First-principles data

r2SCAN predicts that a-Co90Zr10 (remark: a learned potential made the glass) has a density of 8.598 g/cm³ and a formation energy of 0.019 eV/atom.

r2SCAN gives Gd4ZrO4Se4 (space group C2/m) a magnetic moment of 0.00 μB per atom.

r2SCAN predicts that a-Mo59Ta41 (at.%) (remark: a learned potential made the glass) has a harmonic heat capacity (500 K) of 0.187 J/(g K) and a harmonic heat capacity (600 K) of 0.188 J/(g K).

r2SCAN gives SrAlSiH (space group #156) a strongest infrared line of 844 cm-1, a strongest infrared line's intensity of 3358 km/mol, a total infrared intensity of 7436 km/mol and a highest polar longitudinal frequency of 1356 cm-1.

r2SCAN+U gives MoSbO5 (space group #14) a log moment slope with log volume of 0.17 and a hydrostatic bulk modulus of 96.6 GPa.

r2SCAN gives Zn8Se7S (space group F-43m) an electron density of states mass of 0.14 m_e, an effective density of conduction states at 300 K of 1.3e+18 per cm³, a distance to the next conduction band of 1.05 eV, a hole mass of 0.67 m_e, a hole density of states mass of 2.0 m_e and an effective density of valence states at 300 K of 7e+19 per cm³.

r2SCAN predicts that La4MnGa12 (space group Im-3m) has a states at the Fermi level per eV per atom of its element (La 5d) of 0.47, a states at the Fermi level per eV per atom of its element (La 4f) of 0.098, a states at the Fermi level per eV per atom of its element (Mn 3d) of 0.64, a states at the Fermi level per eV per atom of its element (Ga 4s) of 0.053 and a states at the Fermi level per eV per atom of its element (Ga 4p) of 0.26.

r2SCAN predicts that MgPd6Cu5 (space group #71) has a calculated band gap of 0.00 eV.

an estimate of Ce³⁺'s light (r2SCAN+U ΔSCF and a learned potential's force constants, scaled to measurement) predicts that LaGdO3 (space group #62) (site: Gd) has an estimated energy of Ce³⁺'s 5d-4f emission of 2.24 eV.

r2SCAN predicts that La2FeRuAs2O2 (space group #115) has a field gradient Vzz (La) of 3.68 ×10²¹ V/m², a field gradient's asymmetry (La) of 0.04, a quadrupole coupling size (La) of 18.4 MHz, a highest NQR line (La) of 3.93 MHz, a field gradient Vzz (Fe) of 1.63 ×10²¹ V/m² and a field gradient's asymmetry (Fe) of 0.00.

r2SCAN with HSE06 band edges predicts that MgO2 (space group #205) (remark: only lower bounds) has a p type limit above valence band of -0.49 eV.

r2SCAN+rVV10 gives LiBaLaTe3 (space group #63) an electron density of states mass of 0.53 m_e, an effective density of conduction states at 300 K of 9.6e+18 per cm³, a distance to the next conduction band of 0.38 eV, a hole mass of 1.0 m_e, a hole density of states mass of 1.6 m_e and an effective density of valence states at 300 K of 5.2e+19 per cm³.

r2SCAN with HSE06 band edges gives Ba vacancy in Ba2Sc2(B2O5)(BO3)2 (space group C2/c) (remark: further charges may be stable) a zero phonon line (electron capture at charge -1) of 3.71 eV, a relaxation energy (electron capture at charge -1) of 1.50 eV, a mean phonon energy (electron capture at charge -1) of 84 meV, a lower bound on the Huang Rhys factor (electron capture at charge -1) of 17.9, a classical barrier to nonradiative capture (electron capture at charge -1) of 0.81 eV and an emission peak if radiative (electron capture at charge -1) of 2.20 eV.

r2SCAN+U gives CoP4O12 (space group #2) a mean Bader basin volume (Co) of 7.4 Å³, a mean Bader basin volume (P) of 2.9 Å³ and a mean Bader basin volume (O) of 16.0 Å³.

r2SCAN gives Ca2Ir3PtGa4 (space group #115) a mean Bader charge (Ca) of 1.46 e, a mean Bader charge (Ir) of -1.31 e, a mean Bader charge (Pt) of -0.97 e and a mean Bader charge (Ga) of 0.50 e.

HSE06 + SOC predicts that electrons in ScSbTe3 (space group Pnma) has a highest power factor over relaxation time (300 K) of 7.7 ×10¹⁰ W/(m K² s), a highest power factor over relaxation time (600 K) of 14 ×10¹⁰ W/(m K² s) and a highest power factor over relaxation time (900 K) of 17 ×10¹⁰ W/(m K² s).

HSE06 gives the carbon-boron pair (C_i–B_C) in 4H-SiC (remark: B_C–C_i(+1) has rearranged away from the named sites) a net spin moment (charge +1) of 0 μB.

HSE06 + SOC gives conduction-band electrons in Ca3Ni7B2 (space group #166) a highest power factor over relaxation time (300 K) of 11 ×10¹⁰ W/(m K² s), a highest power factor over relaxation time (600 K) of 19 ×10¹⁰ W/(m K² s) and a highest power factor over relaxation time (900 K) of 16 ×10¹⁰ W/(m K² s).

r2SCAN predicts that Cu2RhTeO6 (space group P-1) has a sizes of spin moments (with spin-orbit coupling, Cu) of 0.38 μB and a net spin moment (with spin-orbit coupling) of 0.99 μB per formula unit.

r2SCAN+rVV10 gives a Mn5Ge3 (10-10)/TaSb2 (001) junction a work of separation of 2.57 J/m², a shortest distance across of 2.52 Å and a contact potential of 1.07 eV.

r2SCAN predicts that LaPd12 (space group #139) has a unscreened plasma energy of free electrons of 3.27 eV, a least unscreened plasma energy over polarisations of 2.92 eV, a lowest plasmon of 8.52 eV, a plasmonic quality −ε1/ε2 at 633 nm of 0.31, a sunlight absorbed by an opaque piece of 35 % and a daylight through a 10 nm film of 23 %.

r2SCAN with hybrid band edges predicts that a film of a-Ta2O5 on GaN (0001) (remark: a learned potential made the glass; this method failed its lab check) has a hole barrier of 0.87 eV and a photoemission threshold of 4.47 eV.

r2SCAN gives HgIn2F2 (space group I4/mmm) an interband ε2 (3 eV) of 14 and an interband ε2 (5 eV) of 3.5.

HSE06 gives CaCu2Si (space group #194) a calculated band gap of 0.00 eV.